First-principles data

With r²SCAN, we obtain for ZrTaCoSi2 [I-4m2] a transverse wave speed cT in a polycrystalline solid of 2.810 km/s and a ΘD (elastic) of 373.3 K.
Calculations on monoclinic LiAgIn₂Se₂S₂ [C2] with MACE-MPA-0+D3(BJ) (machine-learned potential) yield a transverse wave speed cT in a polycrystalline solid of 1.679 km/s and a ΘD (elastic) of 193.0 K.
With optB88-vdW, we obtain for orthorhombic TaPt [Pmma] a transverse wave speed cT in a polycrystalline solid of 2.381 km/s and a ΘD (elastic) of 311.8 K.
Calculations on Zr12O3N [P312] with MACE-MPA-0 (machine-learned potential) yield a transverse wave speed cT in a polycrystalline solid of 2.921 km/s and a ΘD (elastic) of 369.9 K.